First-principles data

At the r²SCAN+rVV10 level, orthorhombic Sr5P4 (Cmce) (600 K) shows a frequency below which phonons contribute 50% of κL in 100 nm grains of 44 cm^-1 and a frequency below which phonons contribute 90% of κL in 100 nm grains of 132 cm^-1.
According to DFT (r2SCAN), K2Hg3Ge2S8 (C2) has a powder SHG coefficient of 9.49 pm/V, a largest second-harmonic generation d coefficient for all-parallel polarisations of 15.6 pm/V and a nonlinear optical Miller delta δM of 0.138 pm/V.
According to r²SCAN with HSE06 band edges, Ba-site K in rhombohedral Ba2SrTeO6 (R-3) (Δμ at the growth limit of lowest defect ΔHf) has a ΔEf(q = +1) with the Fermi energy at the VBM of 1.02 eV, a ΔEf(q = 0) with the Fermi energy at the VBM of 0.95 eV and a ΔEf(q = -1) with the Fermi energy at the VBM of 1.97 eV.
At the hybrid DFT (HSE06) level, rhombohedral RaPb2As2 (R-3m) shows a theoretical Eg^dir of 0.19 eV, a theoretical E_gap with SO coupling of 0.06 eV and a theoretical minimum vertical band gap in the presence of SOC of 0.06 eV.
According to DFT (r2SCAN), monoclinic ZnAs4 (P2_1/c) has an interband imaginary permittivity ε″ at 0.5 eV of 2.1, an interband imaginary permittivity ε″ at 0.75 eV of 2.6, an interband imaginary permittivity ε″ at 1 eV of 4.0, an interband imaginary permittivity ε″ at 1.25 eV of 5.8, an interband imaginary permittivity ε″ at 1.5 eV of 7.2 and an interband imaginary permittivity ε″ at 2 eV of 13.
According to DFT (r2SCAN), orthorhombic perovskite CdTiO3 (Pnma) has a shear modulus of elasticity of 98.4 GPa, a Young's modulus of elasticity of 255 GPa, a lateral contraction ratio ν of 0.30, a D_calc of 6.30 g/cm³, an incompressibility K of 211 GPa and a universal anisotropy index A^U of 0.03. When it is measured, the shear modulus is 98 GPa (perovskite, isotropic aggregate), the density is 6.5 g/cm³ (orthorhombic, 298 K) and the bulk modulus is 212 GPa (perovskite, adiabatic aggregate value).
At the r²SCAN+U level, monoclinic LiCo(SeO4)2 (C2/m) shows an average Bader charge of Li of 0.92 e, an average Bader charge of Co of 1.84 e, an average Bader charge of Se of 2.99 e and an average Bader charge of O of -1.09 e.
According to HISS+SOC, rhombohedral SrTl2Se2O8 (R-3m) has a theoretical band-gap energy of 5.8 eV.